First-principles data

FePdP (P-62m) by DFT (r2SCAN) => total magnetic moment 0.00 μB/formula unit
tetragonal Cs2PbGe (I41cd) by DFT (r2SCAN) => total magnetic moment 0.00 μB per formula unit
trigonal CrCdInF6 (P312) by MS-PBEl (remark: another spin order may be lower) => net magnetic moment 3.00 μB/formula unit
orthorhombic La3CoO7 (Cmcm) by r2SCANh => net magnetic moment 2.00 μB per formula unit
SrNi3Rh4O12 (Im-3) by r2SCAN+U => net magnetic moment 2.0 μB per formula unit
tetragonal BaPd2Pb2 (P4/nmm) by DFT-PBEsol => net moment 0.00 μB/formula unit
orthorhombic InCrS3 (Cmc21) by rVV10 (remark: other calculations of this phase find no net moment) => magnetic moment per formula unit 3.0 μB
Nd3Pt2Al7 (R-3m) by DFT (r2SCAN) (remark: 4f moments left out) => total magnetic moment 0.00 μB/formula unit